Computed values

Mo3S4Se2 [#156]; r2SCAN+rVV10; heat of formation -0.68 eV atom⁻¹
Cd3TeS2 [#43], substitutional F on the Te site (F_Te), in the growth limit that most favours this defect; r2SCAN+rVV10 with HSE06 band edges; defect formation energy at mid-gap 0.73 eV